Computed values

DFT-r2SCAN gives LaSbS$_2$Br$_2$ (space group P2$_1$/c) a volume of the conventional unit cell of 1420 Å³, a number of formula units Z of 8 and a volume per atom of 29.59 Å³.

PET-OMAD-S (machine-learned potential) gives the Mg-Ir-Pt-In compound Mg$_4$IrPtIn$_2$ (space group P-6m2) a volume of the conventional unit cell (8 atoms) of 153.3 Å³.

DFT-r2SCAN predicts that palladium ruthenium oxide (PdRuO$_4$) (space group Cmmm) has a volume of the conventional unit cell of 127.7 Å³ and a number of atoms in the cell of 12.

rev-vdW-DF2 gives tin mercury sulfide (SnHgS$_2$) (space group P-6m2) a volume of the conventional unit cell of 243.3 Å³ and a number of formula units Z of 2.

DFT-PBEsol predicts that the Fe-Ga-Cd compound Fe$_3$GaCd$_2$ (space group P4/mmm) has a volume of the conventional unit cell of 85.34 Å³ and a number of atoms in the cell of 6.

DFT-r2SCAN gives the La-Rh-Sn compound LaRhSn (space group P-62m) a volume of the conventional unit cell (9 atoms) of 207.4 Å³.

DFT-r2SCAN predicts that tantalum molybdenum nitride (Ta$_2$MoN) (space group Amm2) has a volume of the conventional unit cell (16 atoms) of 221.9 Å³.

N12 predicts that the Y-Rh compound YRh (space group P2$_1$/m) has a volume of the conventional unit cell (Z = 2) of 82.22 Å³.

r2SCAN+D3(BJ) predicts that NSe$_2$ (space group Im-3) has a volume of the conventional unit cell (36 atoms) of 832.9 Å³.

r2SCAN+U gives copper nickel oxide (Cu$_2$NiO$_3$) (space group Cmmm) a volume of the conventional unit cell of 151.7 Å³ and a number of atoms in the cell of 12.

PBE+U predicts that Cr4V2O13 (space group Fmmm) has a volume of the conventional unit cell (76 atoms) of 885.4 Å³.

SevenNet-l3i5 (machine-learned potential) predicts that Cu$_2$PbSr$_3$O$_4$F$_4$ (space group Amm2) has a volume of the conventional unit cell (28 atoms) of 421.1 Å³.

DFT-r2SCAN gives the Ba-Sr-Ni compound BaSrNi$_2$ (space group Amm2) a volume of the conventional unit cell of 221.9 Å³, a number of formula units Z of 2 and a volume per atom of 27.74 Å³.

r2SCAN+rVV10 gives tantalum sulfide (TaS$_3$) (space group P2$_1$/m) a volume of the conventional unit cell of 159.2 Å³, a number of atoms in the cell of 8 and a volume per atom of 19.90 Å³.

rVV10 predicts that SnMo2Se4Te2 (space group Cm) has a volume of the conventional unit cell (18 atoms) of 457.0 Å³.

DFT-PBEsol predicts that Ca3Y (space group P4/nmm) has a volume of the conventional unit cell (8 atoms) of 301.5 Å³ and a volume per atom of 37.69 Å³.

DFT-r2SCAN predicts that Ti4Fe3Ru (space group P4/mmm) has a volume of the conventional unit cell of 105.3 Å³ and a number of formula units Z of 1.

r2SCAN+D3(BJ)-ATM predicts that the W-Ru-Ag compound WRuAg$_2$ (space group Ama2) has a volume of the conventional unit cell of 257.5 Å³ and a number of atoms in the cell of 16.

DFT-PBEsol predicts that NaBO$_2$ (space group P2$_1$/c) has a volume of the conventional unit cell (Z = 4) of 179.2 Å³.

DFT-r2SCAN predicts that RhW23N48 (space group C222) has a volume of the conventional unit cell (Z = 2) of 2978 Å³ and a volume per atom of 20.68 Å³.

PET-OMAD-S (machine-learned potential) gives SnSiO$_4$ (space group Cc) a volume of the conventional unit cell of 412.4 Å³ and a number of formula units Z of 4.

DFT-r2SCAN predicts that gadolinium lutetium oxide (GdLu$_3$O$_6$) (space group Pm) has a volume of the conventional unit cell of 397.8 Å³ and a number of formula units Z of 3.

DFT-r2SCAN gives the Ca-Pt-In compound Ca$_2$Pt$_2$In (space group Immm) a volume of the conventional unit cell of 225.4 Å³ and a number of formula units Z of 2.

DFT-r2SCAN predicts that CuZnS2 (space group P3m1) has a volume of the conventional unit cell (4 atoms) of 73.63 Å³.

DFT-PBEsol gives La2CdCuSi2 (space group P-6m2) a volume of the conventional unit cell (Z = 1) of 134.6 Å³.

DFT-r2SCAN predicts that the Zr-V-Al compound ZrVAl (space group Amm2) has a volume of the conventional unit cell of 423.1 Å³, a number of atoms in the cell of 24 and a volume per atom of 17.63 Å³.

DFT-r2SCAN predicts that W (space group Pm-3n) has a volume of the conventional unit cell of 129.5 Å³ and a number of atoms in the cell of 8.

DFT-r2SCAN gives K2NdP5O15 (space group Cc) a volume of the conventional unit cell (Z = 4) of 1297 Å³.

DFT-r2SCAN predicts that TaMoMn4 (space group P63mc) has a volume of the conventional unit cell of 168.1 Å³ and a number of atoms in the cell of 12.

SevenNet-0 (machine-learned potential) predicts that the Ti-Ir-Al compound TiIrAl$_2$ (space group I4/mmm) (remark: doubtful) has a volume of the conventional unit cell of 119.0 Å³, a number of formula units Z of 2 and a volume per atom of 14.87 Å³.

r2SCAN+rVV10 gives cesium cadmium telluride (Cs$_2$Cd$_6$Te$_7$) (space group P-3) a volume of the conventional unit cell (Z = 1) of 520.9 Å³.

SCAN+rVV10 predicts that BaAg2SnS2Te2 (space group C2) has a volume of the conventional unit cell (16 atoms) of 461.9 Å³.